Compound; Symmetry; Functional; Result
KAgAu; Pmma; r²SCAN+rVV10; "volume of the unit cell (Z = 2) 156.8 Å³; volume per atom 26.14 Å³"
BiSb3S2Se4; Pm; HSE06+D3(BJ); "volume of the unit cell 251.4 Å³; number of formula units Z 1; volume per atom 25.14 Å³"
FeSbSe; Pmn21; DFT (r2SCAN); volume of the unit cell (6 atoms) 113.1 Å³
RbVWBr6; P3m1; r²SCAN+U+rVV10; volume of the unit cell (Z = 1) 299.9 Å³
Pb2Sb2O4ICl; Amm2; MS2; "volume of the unit cell 404.0 Å³; number of atoms in the cell 20"
zinc-blende CuCl; F-43m; PET-OMat-S (machine-learned potential); volume of the unit cell (8 atoms) 157.8 Å³
YSc2Al2N5; R-3m; DFT (r2SCAN); volume of the unit cell (hexagonal axes, 30 atoms) 322.7 Å³
In4Al3P4Sb3; R3m; DFT (PBEsol); "volume of the unit cell (hexagonal axes) 1130 Å³; number of formula units Z 3"
ordered In0.125Al0.875N; P3m1; CHGNet 0.3.0 (machine-learned potential); "volume of the unit cell 180.1 Å³; number of atoms in the cell 16; volume per atom 11.25 Å³"
Hf4InGaC2; R-3m; PET-MAD-S 1.6 (machine-learned potential); "volume of the unit cell (hexagonal axes) 403.2 Å³; number of formula units Z 3"
Lu; P63/mmc; DFT (PBEsol); "volume of the unit cell 55.01 Å³; number of atoms in the cell 2"
MgZn2S3; P3m1; hybrid DFT (HSE06); "volume of the unit cell (12 atoms) 250.3 Å³; volume per atom 20.86 Å³"
AgBiTe2; I-42d; PBEsol+D3; volume of the unit cell (Z = 4) 570.7 Å³
Cd2Cu2SiGe; P-6m2; hybrid DFT (HSE06); "volume of the unit cell 104.8 Å³; number of formula units Z 1"
In2Ga2SSe3; P3m1; PET-OMat-S+D3(BJ) (machine-learned potential); "volume of the unit cell 209.8 Å³; number of formula units Z 1"
potassium hexabromostannate(IV) (K2SnBr6); I4/m; DFT-LDA; "volume of the unit cell 528.2 Å³; number of atoms in the cell 18"
MgZnCdO3; Cm; SevenNet-l3i5 (machine-learned potential); volume of the unit cell (24 atoms) 329.7 Å³
FeNiGa; P63/mmc; DFT (r2SCAN); "volume of the unit cell 72.90 Å³; number of formula units Z 2; volume per atom 12.15 Å³"
orthorhombic silicon(IV) sulfide; -; HSE06+D3; "volume of the unit cell 278.6 Å³; number of atoms in the cell 12"
Hg2SCN; C2/m; r²SCAN+D4; "volume of the unit cell 442.8 Å³; number of atoms in the cell 20"
PdPtIn2; Fm-3m; DFT (PBEsol); "volume of the unit cell 276.2 Å³; number of atoms in the cell 16"
Cs2PdH4F10; P21/c; DFT (r2SCAN); volume of the unit cell (Z = 2) 505.6 Å³
BaAuAlH6; F-43m; r²SCAN+D4; "volume of the unit cell 457.9 Å³; number of formula units Z 4"
Sc6YN7; R-3m; DFT (PBE); volume of the unit cell (hexagonal axes, Z = 3) 501.2 Å³
zirconium dodecaboride (ZrB12); Fm-3m; revPBE; "volume of the unit cell 410.8 Å³; number of atoms in the cell 52"
wurtzite gallium(III) antimonide; P63mc; DFT-LDA; "volume of the unit cell 110.5 Å³; number of atoms in the cell 4"
CsMnBr2Cl3; Imma; r²SCAN+rVV10; "volume of the unit cell 854.3 Å³; number of atoms in the cell 28"
UMn4P2; P42/mnm; DFT (r2SCAN); "volume of the unit cell 210.7 Å³; number of formula units Z 2"
SrAuSi3; I4mm; HSEsol; volume of the unit cell (10 atoms) 189.2 Å³
wurtzite aluminium arsenide; P63mc; rev-vdW-DF2; "volume of the unit cell 93.91 Å³; number of formula units Z 2; volume per atom 23.48 Å³"
NaCaLuF6; P3; vdW-DF-cx; volume of the unit cell (Z = 1) 107.8 Å³
InAlAsSb; R3m; WC; "volume of the unit cell (hexagonal axes) 342.7 Å³; number of atoms in the cell 12; volume per atom 28.55 Å³"